Simulation summary

Compound	Symmetry	Functional	Result
ZnAl10O16	R3m, rhombohedral	r²SCAN	cell volume V (hexagonal axes) 750.1 Å³; number of formula units Z 3
Sr3Al2TiO9	P-3m1, trigonal	r²SCAN	unit cell volume (Z = 1) 169.3 Å³
CuAu-ordered GaAlAs2	-	PET-OMAD-S (machine-learned potential)	unit-cell volume 91.34 Å³; number of formula units Z 1
cubic rubidium tantalate	-	PET-OMAD-S (machine-learned potential)	cell volume (5 atoms) 65.11 Å³
CdI2-type hafnium(IV) sulfide	-	PET-MAD-S 1.6+D3(BJ) (machine-learned potential)	unit cell volume 67.08 Å³; number of atoms in the cell 3
L10 AuCu	P4/mmm, tetragonal	PBE	unit-cell volume (2 atoms) 30.00 Å³
TbRhSi3	I4mm	r²SCAN	cell volume 168.6 Å³; number of formula units Z 2; volume per atom 16.86 Å³
Mo4CoNi3Si4	Pm	r²SCAN	unit cell volume (12 atoms) 150.3 Å³